CrB4 [Im-3m], (411) surface, no spin / r2SCAN / surface energy: 0.11 J/m²
NP2Ti6 [C2/m, #12] / r2SCAN (remark: metallic, and in good metals electrons carry most of the heat) / ratio of bulk to shear moduli (K/G): 1.75 / P-wave velocity V_P: 7.87 km/s / S-wave velocity V_S: 4.48 km/s / Debye-averaged speed of sound: 4.98 km/s / Debye temperature: 618 K / minimum lattice thermal conductivity: 1.6 W/m·K